Within DFT (PBEsol), Hf3S8Ti (R-3m, No. 166) is found to have a calculated band gap E_g of 0.37 eV.
Within r²SCAN+U, AlCrO3 (R-3, No. 148) is found to have a density-of-states mass of conduction electrons of 17 mₑ, an effective conduction band density of states (300 K) of 1.7e+21 per cm³, an energy of the next same-spin conduction band above the lowest conduction band of 0.02 eV, a m_h of 12 mₑ, a density of states effective mass of holes of 21 mₑ and a hole effective density of states (Nv) at 300 K of 2.4e+21 per cm³.
I2O6Se2Sr3 (C2, No. 5) was studied in DFT (r2SCAN), where its calculated band gap E_g equals 4.44 eV.
Au2CuPt3 (P-3m1, No. 164) (-1.5% strain along the [1-100] axis, no transverse cell relaxation) was studied in MN15-L, where its D(E) averaged from about 0.2 eV below to about 0.2 eV above E_F equals 0.444 states/eV per atom.
Within r²SCAN+rVV10, BiHfSe (C2/m, No. 12) is found to have a mean Bader charge on bismuth atoms of -0.60 e, a mean Bader charge on hafnium atoms of 1.69 e and a mean Bader charge on selenium atoms of -1.08 e.
Within DFT (r2SCAN), Al2GdNi (Cmcm, No. 63) is found to have an average volume of gadolinium atoms by Bader partitioning of 18.6 Å^3, an average volume of nickel atoms by Bader partitioning of 26.2 Å^3 and an average volume of aluminum atoms by Bader partitioning of 13.7 Å^3.
Within DFT (r2SCAN), Ga2Pt2ScY (P-3m1, No. 164) is found to have an a-axis plasma energy of 4.8 eV and a ħω_p,c of 5.5 eV.
Within DFT (r2SCAN), InMg2 (Pmmn, No. 59) is found to have a mean Bader charge on magnesium atoms of 1.35 e and a mean Bader charge on indium atoms of -2.70 e.
Within r²SCAN+U, BaMnTeO6 (P312) is found to have a mean on-site force constant Φ_ii of Ba of 87 N/m, a mean on-site force constant Φ_ii of Mn of 479 N/m, a mean on-site force constant Φ_ii of Te of 724 N/m and a mean on-site force constant Φ_ii of O of 233 N/m.
Within DFT (r2SCAN), PbTi(BO3)2 (R-3) is found to have a volume of 11.4 Å3/atom.
C2H2BrN3 (Pbca, No. 61) was studied in r²SCAN+rVV10 shifted to the HSE06 gap, where its refractive index n along [100] at λ = 589 nm equals 1.64, its index of refraction for b-polarized light (589 nm) equals 1.86 and its n (E ∥ c, λ = 589 nm) equals 1.78.
AuCl6InLi2 (R3, No. 146) was studied in MACE-MPA-0 (machine-learned potential), where its frequency of the lowest Γ-point optical mode (negative values denote imaginary frequencies) equals 27.17 cm-1.
Within r²SCAN+rVV10 shifted to the HSE06 gap, C10H16Cl2N4O3 (P-1, No. 2) is found to have a long-wavelength refractive index of 1.79, an ε_∞ of 3.22, a refractive index n (λ = 589 nm) of 1.89, a long-wavelength birefringence of 0.539, a birefringence Δn at 589 nm of 0.707 and a direct-transition absorption onset at α = 1 × 10⁴ cm⁻¹ of 3.49 eV.
Within r²SCAN+rVV10, orthorhombic cesium lead tribromide is found to have a C33 of 18.6 GPa, a C44 of 6.4 GPa and a C66 of 7.6 GPa.
Al6CrNi5 (Cmmm, No. 65) was studied in DFT (r2SCAN), where its density of states at the Fermi energy equals 0.36 per eV per atom.
K4SnGeSe6 (P1) was studied in r²SCAN+rVV10, where its energy above hull (E_hull) equals 6 meV per atom, its cohesive energy per atom equals 3.31 eV/atom, its volumetric mass density equals 3.59 g/cm3 and its formation energy E_f calculated with spin–orbit coupling (SOC) equals -1.024 eV/atom.